GGA-PBEsol predicts that NaCdCl3 (sodium cadmium chloride) [No. 148] has a ρ_calc of 3.287 g/cc, a ⟨d_NN⟩ of 2.622 Å, a lattice constant a of 6.750 Å, a c-axis lattice parameter of 18.57 Å and an average distance from the Cl site to its 4 nearest neighbors of 2.718 Å.
r²SCAN predicts that Pd3Pt2Cu [P4/mmm] (remark: metallic, and in good metals electrons carry most of the heat) has a bulk/shear modulus ratio of 3.36, a v_l of 4.43 km/s, a transverse wave speed c_T of 2.04 km/s, a Debye sound velocity v_D of 2.30 km/s, a Debye temperature of 281 K and a minimum lattice thermal conductivity κ_min of 0.80 W/(m·K).
r²SCAN predicts that KCr3Se3 (potassium chromium selenide) [No. 176] (at 600 K) has a third-order force as a percentage of the second-order force for classical thermal displacements of 30, a four-phonon share of heat-carrying phonon scattering in per cent of 25 and a coherence contribution to lattice thermal conductivity in percent of 13.
r2SCAN+rVV10 predicts that MnSc7Br12 (manganese scandium bromide) [No. 148] has an enthalpy of formation of -1.60 eV per atom.